{"compound": "Nb2FeRu5B2", "space_group": "P4/mbm", "method": "r2SCAN+SOC", "Fe orbital moment for magnetization along the c axis [μB]": 0.050}
{"compound": "KV(HPO3)2", "space_group": "Cmc2_1", "method": "r2SCAN+U shifted to the HSE06 gap", "refractive index na at 589 nm": 1.71, "n (E ∥ b, λ = 589 nm)": 1.68, "real part of the refractive index for E ∥ c at 589 nm": 1.63}
{"compound": "Nd(BF4)3", "space_group": "P6_3/m", "method": "r2SCAN shifted to the HSE06 gap", "remark": "4f levels left out", "direct absorption edge (α = 1 μm⁻¹) [eV]": 10.30, "calculated E_onset − Eg [eV]": 0.08, "direct absorption edge (α = 10 μm⁻¹) [eV]": 10.41, "direct-transition absorption coefficient α(589 nm) [per μm]": 0.00, "maximum theoretical PV efficiency for a 0.5-micrometer-thick absorber (direct absorption only) [%]": 0.0}
{"compound": "Pt3Ag5", "space_group": "C2/m", "method": "r2SCAN", "first-neighbor distance r(Pt–Pt) [Å]": 2.76, "first-neighbor distance r(Ag–Ag) [Å]": 2.80}
{"compound": "lutetium oxide (100) (Ia-3) on a platinum(II) sulfide (101) (P4_2/mmc) substrate", "method": "r2SCAN+rVV10", "work of separation (WoS) [J m⁻²]": 1.26, "shortest nearest-neighbour distance across the interface [Å]": 1.97, "interface dipole potential [eV]": -0.319}
{"compound": "CuUO4", "space_group": "P21/c", "method": "r2SCAN", "√⟨u²⟩ per Cartesian component for Cu at 0 K [Å]": 0.042, "√⟨u²⟩ per Cartesian component for U at 0 K [Å]": 0.026, "√⟨u²⟩ per Cartesian component for O at 0 K [Å]": 0.061}
{"compound": "Te8S", "space_group": "C2", "system": "temperature: 300", "method": "derived from AMSET without the carriers' screening of phonons (r2SCAN's bands fitted to HSE06's, with spin-orbit coupling), and from the phonons' Boltzmann equation (r2SCAN+rVV10)", "peak p-type ZT at 600 K with the lattice thermal conductivity scaled from 300 K": 1.45}
{"compound": "TiP2 (titanium diphosphide)", "space_group": "I4/mcm", "method": "r2SCAN", "plasma energy [eV]": 2.98, "root mean square (RMS) electron velocity on the Fermi surface [×10⁵ m/s]": 5.65, "ρ·λ [×10⁻¹⁶ Ω m²]": 31.4, "minimum plasma frequency [eV]": 2.64, "largest intraband plasma frequency [eV]": 3.57, "figure of merit ρλ along the optimal transport axis [×10⁻¹⁶ Ω m²]": 22.1}
{"compound": "In4NAs3", "space_group": "P3m1", "system": "at 1.5 GPa", "method": "r2SCAN", "volume change [%]": -2.175}
{"compound": "LiTlHPO3", "space_group": "C2", "system": "vacant hydrogen site", "method": "r2SCAN+rVV10 with HSE06 band edges", "zero-phonon line energy E_ZPL for capture of a hole by the defect with charge -1 [eV]": 2.90, "Franck–Condon relaxation energy on hole trapping by the -1 charge state [eV]": 1.33, "average phonon energy ⟨ħω⟩ for hole trapping at a defect of charge -1 [meV]": 68, "classical barrier height Eb for nonradiative h⁺ capture at q = -1 [eV]": 0.47, "photoluminescence peak energy for radiative recombination of a valence-band hole with the defect in charge state -1 [eV]": 1.58, "PL FWHM (300 K, hole capture, initial charge -1) [eV]": 0.76}
{"compound": "Y2ZrN3", "space_group": "P-3m1", "method": "r2SCAN", "ΔHf [eV per atom]": -1.97}
{"compound": "CaLuHf2N4", "space_group": "Imma", "system": "(110) surface", "method": "r2SCAN", "workfunction [eV]": 1.71}
{"compound": "Nb3Au2", "space_group": "I4/mmm", "system": "gallium incorporated on the gold sublattice, 1 in 10", "method": "N12-SX", "density of electronic states g(E) within roughly 0.4 eV on either side of the Fermi level [states/eV per atom]": 0.426}
{"compound": "La2Pt3AuSb4", "space_group": "P-4m2", "method": "r2SCAN", "first-neighbor distance r(Pt–Sb) [Å]": 2.60, "first-neighbor distance r(Au–Sb) [Å]": 2.74, "first-neighbor distance r(La–Pt) [Å]": 3.44}
{"compound": "Li3Co(CO3)(PO4)", "space_group": "P2_1/m", "method": "r2SCAN+U", "Vzz at the Co nucleus [×10²¹ V/m²]": -9.27, "EFG asymmetry (Co)": 0.58, "magnitude of the Co quadrupole coupling constant [MHz]": 94.2, "Co NQR frequency ν_NQR (highest line) [MHz]": 19.5, "Vzz at the C nucleus [×10²¹ V/m²]": 3.09, "EFG asymmetry (C)": 0.08}
{"compound": "Mg2ZnF6", "space_group": "Pnnm", "system": "at 600 K", "method": "r2SCAN", "phonon frequency below which 50% of the heat is carried for a grain size of 100 nm [1/cm]": 80, "phonon frequency below which 90% of the heat is carried for a grain size of 100 nm [1/cm]": 255}
{"compound": "B19 TiAu martensite", "system": "-1% biaxial strain in the (100) plane", "method": "r2SCAN", "lowest q = 0 optical phonon frequency ν_opt (minus sign if imaginary) [1/cm]": 75.73}
{"compound": "Sr2Ca2Bi2Se", "space_group": "I4/mmm", "method": "r2SCAN+rVV10", "hole effective mass mh* in the (001) plane [m₀]": 1.2, "hole effective mass along the c axis [m₀]": 0.17}
{"compound": "interface of LaGa0.5Lu0.5O3 with silver niobate (substrate: GdScO3(001))", "method": "a dielectric-dependent hybrid+SOC", "remark": "this method failed a lab check: barrier for electrons", "conduction band step from LaGa0.5Lu0.5O3 to AgNbO3 [eV]": -3.857}
{"compound": "NdNiAl2", "space_group": "Cmcm", "system": "+1% uniaxial strain along [001]", "method": "PET-OMat-S (machine-learned potential)", "strain energy Es [meV/atom]": 0.510, "axial stress under uniaxial loading (tensile positive) [GPa]": 0.870}
{"compound": "C5H6N4", "space_group": "P-1", "method": "r2SCAN+rVV10", "valence-band separation Ev1 − Ev2 [eV]": 0.00}
{"compound": "Mg6TiO8", "space_group": "Fm-3m", "system": "-1.5% uniaxial strain along [001]", "method": "r2SCAN", "lowest q = 0 optical phonon frequency ν_opt (minus sign if imaginary) [1/cm]": 193.8}
{"compound": "Cu2SnTe3(010) (Imm2) on a lutetium stannate (110) (Fd-3m) substrate", "method": "r2SCAN+rVV10", "remark": "this method failed a lab check: work of separation", "work of separation (WoS) [J m⁻²]": 0.43}
{"compound": "amorphous SiC (atomic ratio Si:C = 56:44, density 2.342 g/cm³)", "method": "r2SCAN+rVV10", "remark": "a learned potential made the glass", "Cahill-Pohl minimum thermal conductivity at 300 K [W/(m·K)]": 1.3, "high-T Cahill-Watson-Pohl minimum thermal conductivity [W/(m·K)]": 1.8, "longitudinal sound velocity vl [km s⁻¹]": 8.63, "vT [km s⁻¹]": 5.56}
{"compound": "GdCoAl4", "space_group": "Cmcm", "method": "r2SCAN", "bulk modulus B0 [GPa]": 98}
{"compound": "Mn2FeRu", "space_group": "F-43m", "method": "r2SCAN", "CIELAB lightness": 81, "CIELAB a*": -1, "yellowness (b*)": 1, "CIELAB chroma": 2}
{"compound": "W3Sn", "space_group": "Pm-3n", "method": "PET-OMat-S (machine-learned potential)", "remark": "without LO-TO splitting", "highest Γ-point phonon frequency [1/cm]": 208}
{"compound": "low-temperature NaTiSi2O6 pyroxene", "system": "at 600 K", "method": "r2SCAN+U", "median mean free path of heat-carrying phonons [nm]": 6.2, "median phonon group velocity (heat-carrying modes) [km s⁻¹]": 3.6, "thermal-conductivity-weighted median phonon lifetime [ps]": 1.8}
{"compound": "Ca2Sc3Pt4", "space_group": "P21/c", "method": "r2SCAN", "ΔHf [eV per atom]": -1.15}
{"compound": "Sc4Ir2Ag", "space_group": "R-3m", "method": "r2SCAN", "first-neighbor distance r(Sc–Ir) [Å]": 2.69, "first-neighbor distance r(Sc–Ag) [Å]": 2.86}
{"compound": "Sr2TaN3", "space_group": "C2/c", "system": "at 600 K", "method": "r2SCAN", "50% thermal conductivity accumulation frequency [1/cm]": 48, "90% thermal conductivity accumulation frequency [1/cm]": 230}
{"compound": "LiTlSnBr6", "space_group": "P-31c", "system": "Mössbauer signal from 119Sn nuclei", "method": "r2SCAN+rVV10", "chemical isomer shift of tin relative to SnO2 or CaSnO3 [mm/s]": 1.09, "QS(Sn) [mm/s]": 0.02, "Vzz at the Sn nucleus [×10²¹ V/m²]": -0.28, "EFG asymmetry (Sn)": 0.00}